r2SCAN+rVV10 gives BiCdSe2I (C2/m) (absolute temperature 300 K) a lattice thermal conductivity (a) of 0.57 W/(m K), a lattice thermal conductivity (b) of 0.95 W/(m K) and a lattice thermal conductivity (c) of 0.52 W/(m K). HSE06 predicts that paraelectric LiTaO3 (remark: doubtful) has an electron effective mass of 0.63 electron masses. r2SCAN gives GeNb2O6 (Cc) a rms displacement along one axis at 298 K (Ge) of 0.086 Å, a rms displacement along one axis at 298 K (Nb) of 0.064 Å and a rms displacement along one axis at 298 K (O) of 0.085 Å. r2SCAN with HSE06 band edges gives Ca on Al's site in Ca3Al2N4 (C2/c) (remark: further charges may be stable) a transition level above valence band (0/-1) of 1.14 eV and a transition level below conduction band (0/-1) of 2.60 eV.